DFT results

We ran r2SCAN+rVV10 on C13H11Cl2CuN3OS [P-1] and found that its E_f is -0.15 eV atom⁻¹.
We ran HSE06 on Sr2IrPt3Tl4 [P-4m2] (remark: without LO-TO splitting) and found that its ω_max(Γ) is 158 1/cm.
We ran r2SCAN+rVV10 on amorphous (HfO2)0.778(Ta2O5)0.067(ZrO2)0.111(La2O3)0.044 (remark: a learned potential made the glass; this method failed its lab check; its conductivities tend to be low) and found that its κAF at 600 K is 0.972 W m-1 K-1.
When Hf2Pt3Au [P4mm] is calculated with r²SCAN, the CIELAB lightness L* is 67, the a* value is -1, the b* value is -8 and the CIE 1976 a,b chroma is 8.
When BaCmCl5 [C2/c] is calculated with r2SCAN+rVV10, the nearest-neighbour distance d(Cm–Cl) is 2.77 Å and the nearest-neighbour Ba–Cl distance is 3.17 Å.
When Fe4CoAl2 [R-3m] (under an applied pressure of 2 GPa) is calculated with r²SCAN, the mean density of states in a window of roughly ±0.2 eV centred on EF is 0.638 states/eV per atom, the spin polarization around the Fermi energy is -39.53 % and the largest atomic spin magnetic moment is 2.490 μB.
When cubic SrTiO3 (100) grown on orthorhombic InSbS3 (001) is calculated with r2SCAN+rVV10 with HSE06 band edges, the VBM of SrTiO3 relative to InSbS3 is 1.36 eV and the CBM of SrTiO3 relative to InSbS3 is 2.54 eV.
When amorphous In2O3–Ga2O3–ZnO (71.7 mol% In2O3, 17 mol% Ga2O3, 11.3 mol% ZnO) is calculated with r2SCAN+rVV10 (remark: a learned potential made the glass), the site-averaged Ga Born charge is 2.92 e, the site-averaged In Born charge is 3.24 e, the site-averaged O Born charge is -2.13 e and the site-averaged Zn Born charge is 2.18 e.
When Ti4SnN3 [P63/mmc] is calculated with r²SCAN, the E_f is -1.55 eV atom⁻¹.
We ran HSE06 on H_i-B_C in zinc-blende SiC and found that its binding energy Eb (Fermi energy at the valence band edge, energy released on pairing) is 0.86 eV, its binding energy Eb (Fermi energy at mid-gap, energy released on pairing) is 1.68 eV, its binding energy Eb (Fermi energy at the conduction band edge, energy released on pairing) is 0.71 eV and its binding energy Eb (neutral defects, energy released on pairing) is 3.24 eV.
We ran r²SCAN on Ca4Bi6O13 [Amm2] (remark: without LO-TO splitting) and found that its ω_max(Γ) is 669 1/cm.
We ran r2SCAN+rVV10 with HSE06 band edges on O_F in C20H10BF2N3S4 [P-1] (crystallographic site 2i, (x, y, z) = (0.4, 0.78, 0.13)) and found that its acceptor level (-1/0) above Ev is 0.58 eV and its acceptor level (-1/0) below Ec is 1.81 eV.
When Nb10Pb7 [P-31m] (-0.8% biaxial strain in the (0001) plane) is calculated with PBEsol, the mean density of states in a window of roughly ±0.4 eV centred on EF is 0.666 states/eV per atom, the strain energy is 1.578 meV atom⁻¹ and the mean in-plane stress σ∥ (positive = tensile) is -1.473 GPa.
When Y4SiTeSe2 [P2/m] is calculated with r2SCAN+rVV10, the mean Bader basin volume V_Bader of Y is 16.3 Å³, the mean Bader basin volume V_Bader of Si is 34.5 Å³, the mean Bader basin volume V_Bader of Te is 38.1 Å³ and the mean Bader basin volume V_Bader of Se is 32.9 Å³.
We ran DD-RSH-CAM on V_Y in YBO2Se [Cmc21] (remark: further charges may be stable) and found that its transition level (-1/+1) above Ev is 1.71 eV, its transition level (-1/+1) below Ec is 2.60 eV, its transition level (-3/-1) above Ev is 2.05 eV and its transition level (-3/-1) below Ec is 2.27 eV.
We ran r²SCAN on Mg2Pd5Al [Pbam] and found that its imaginary dielectric function ε2 (interband only) at 3 eV is 9.2 and its imaginary dielectric function ε2 (interband only) at 5 eV is 5.4.
When PbDyAgCl6 [P-31c] is calculated with r2SCAN+rVV10 shifted to the HSE06 gap (remark: 4f levels left out), the photon energy hν at the 1 per micron onset of direct absorption is 4.52 eV, the computed offset of the absorption onset above the band gap is 0.13 eV, the photon energy hν at the 10 per micron onset of direct absorption is 4.62 eV, the α_direct at λ = 589 nm is 0.00 per μm and the photovoltaic efficiency limit of a 0.5 μm film from direct optical transitions is 0.0 %.
When Li2TiSiO5 [Pnma] is calculated with r2SCAN, of the electrons alone, at long wavelengths, the linear birefringence is 0.062 and the refr. index is 1.827.
When n-type conduction in double perovskite Cs2NaBiCl6 is calculated with r2SCAN+SOC, the thermopower at 900 K for a doping level of 1e+18 cm⁻³ is -719 μV K⁻¹, the thermopower at 900 K for a doping level of 1e+19 cm⁻³ is -520 μV K⁻¹, the thermopower at 900 K for a doping level of 1e+20 cm⁻³ is -323 μV K⁻¹ and the thermopower at 900 K for a doping level of 1e+21 cm⁻³ is -124 μV K⁻¹.
When ordered CdTe0.2Se0.8 [P3m1] (absolute temperature 300 K) is calculated with r2SCAN+rVV10, the median free path of the heat carriers is 57 nm, the median group velocity vg of the heat carriers is 1.4 km/s and the median τph (heat carriers) is 39 ps.
We ran HSE06 on N_Se in Ag2BiSbSe4 [Imma] (Wyckoff site 8h, x = 0, y = 0.0, z = 0.25) and found that its acceptor level (-1/0) above Ev is 0.00 eV and its acceptor level (-1/0) below Ec is 0.66 eV.
We ran r2SCAN with HSE06 band edges on V_Y in Rb2TbYO4 [P-3m1] and found that its zero-phonon line energy E_ZPL for capture of an electron by the defect with charge -2 is 2.85 eV, its Franck–Condon relaxation energy on electron trapping by the -2 charge state is 0.85 eV, its average phonon energy ⟨ħω⟩ for electron trapping at a defect of charge -2 is 41 meV, its HR factor S, lower limit (e⁻ capture, charge state -2) is 20.8, its classical barrier for electron capture by multiphonon emission at a center of charge -2 is 1.17 eV and its emission peak energy for radiative electron capture in charge state -2 is 2.00 eV.
When hexagonal Bi2Ge2Te5 [P-3m1] is calculated with r2SCAN+D4, the incompressibility is 31 GPa.
When Sc3ZnAl3Ge2 [P-62m] is calculated with r²SCAN, the ρλ product along the least favorable axis is 22.0 ×10⁻¹⁶ Ω m².